## Zn<sub>2</sub>Ba<sub>2</sub>SiGe [P-6m2], cell parameters taken from Ba<sub>2</sub>Zn<sub>2</sub>SiSn
r2SCAN meta-GGA results
density of states within about 0.2 eV of the Fermi level: 0.179 states/eV per atom

## Hf<sub>2</sub>ON<sub>2</sub> [C2]
r²SCAN with spin–orbit coupling results
valence spin splitting: 38 meV
conduction spin splitting: 34 meV

## ordered RuSb<sub>0.5</sub>As<sub>1.5</sub> [Pm]
r²SCAN shifted to the HSE06 gap results
refractive index at long wavelengths: 4.28
electronic permittivity: 18.3
refractive index at 589 nm: 4.71
birefringence at long wavelengths: 0.645
birefringence at 589 nm: 0.740
onset of direct absorption at 1 per μm: 1.26 eV

## AuAg<sub>5</sub>Sc<sub>6</sub> [Cmmm]
r2SCAN meta-GGA results
interband ε2 (3 eV): 7.9
interband ε2 (5 eV): 6.1